First-principles data

GGA-PBEsol gives sodium tetratitanate [No. 165] a volume of 11.4 Å3/atom.

r²SCAN predicts that Fe2NiGe2 [Pmma] has an E<sub>f</sub> of -0.04 eV/atom.

r²SCAN gives Ti<sub>2</sub>BiN [No. 194] a reflectance (λ = 450 nm) of 53 %, a reflectance (λ = 550 nm) of 51 %, a reflectance (λ = 633 nm) of 57 % and a reflectance (λ = 650 nm) of 58 %.

r²SCAN predicts that Pd5Au2In [I4/mmm] has an optical dielectric constant (real part, 633 nm) of -8.7 and an ε<sub>2</sub> at 633 nm of 18.